BiIrO4 (space group P21/c, monoclinic), (100) surface, O termination above Bi by r2SCAN → vertical relaxation of surface oxygen (negative towards the centre of the slab) -0.03 Å
monoclinic VTe2 (space group C2/m, monoclinic), (40-1) surface, Te termination above Te, V, Te and V by r2SCAN+rVV10 → vertical relaxation of surface tellurium (negative towards the centre of the slab) -0.99 Å
MgO (space group Fm-3m), (210) surface, ending in MgO over MgO by r2SCAN → vertical relaxation of surface magnesium (negative towards the centre of the slab) -0.07 Å, vertical relaxation of surface oxygen (negative towards the centre of the slab) 0.01 Å
Sc2SiS (space group Cmcm, orthorhombic), (010) surface, S termination above Sc by r2SCAN → vertical relaxation of surface sulfur (negative towards the centre of the slab) 0.08 Å
ZrTe3 (space group P21/m, monoclinic), (10-1) surface, Te termination above 2 Te by r2SCAN+rVV10 → vertical relaxation of surface tellurium (negative towards the centre of the slab) -0.02 Å
TlIn3S5 (space group C2/m, monoclinic), (010) surface, TlIn3S5 termination above TlIn3S5 by r2SCAN → vertical relaxation of surface thallium (negative towards the centre of the slab) 0.36 Å
LaRhS3 (space group Pnma, orthorhombic), (100) surface, a half-occupied layer of S termination above La by r2SCAN → vertical relaxation of surface sulfur (negative towards the centre of the slab) 0.11 Å
TaRuP (space group Pnma, orthorhombic), (100) surface, P termination above Ru by r2SCAN → vertical relaxation of surface phosphorus (negative towards the centre of the slab) -0.23 Å
C15 HoPt2, (110) surface, a half-occupied layer of Pt termination above HoPt by r2SCAN → vertical relaxation of surface platinum (negative towards the centre of the slab) -0.21 Å
PbSnTe2 (space group R-3m), (10-11) surface, ending in half a plane of Sn over Te by r2SCAN+rVV10 → vertical relaxation of surface tin (negative towards the centre of the slab) -0.37 Å
3C-AlN, (110) surface, AlN termination above AlN by r2SCAN → vertical relaxation of surface aluminum (negative towards the centre of the slab) -0.20 Å, vertical relaxation of surface nitrogen (negative towards the centre of the slab) -0.02 Å
rock-salt SnS, (210) surface, a half-occupied layer of SnS termination above SnS by r2SCAN → vertical relaxation of surface tin (negative towards the centre of the slab) 0.02 Å, vertical relaxation of surface sulfur (negative towards the centre of the slab) -0.12 Å